Simulation summary

Crystal  Space group  Method  Plasma frequency [eV]  Rms Fermi velocity [×10⁵ m/s]  Resistivity times mean free path [×10⁻¹⁶ Ω m²]  Lowest plasma frequency [eV]  Highest plasma frequency [eV]  Resistivity times mean free path along best axis [×10⁻¹⁶ Ω m²]
NbAuB  Cmcm  r²SCAN  4.86  6.12  14.1  3.50  5.82  10.4
Ba2Pd5In4  Fmmm  r²SCAN  2.76  4.12  29.7  2.42  3.29  23.4
Sc3Mo3Ru10B4  Amm2  r²SCAN  2.56  3.35  26.8  1.73  3.61  14.3